Computed values

Co3Ni (P63/mmc), (0001) surface / r2SCAN / ΔE_C* (r2SCAN) 2.403 eV / r2SCAN-calculated adsorption energy E_ads for CH3 0.30 eV / r²SCAN adsorption energy difference ΔE_C − ΔE_CH3 2.10 eV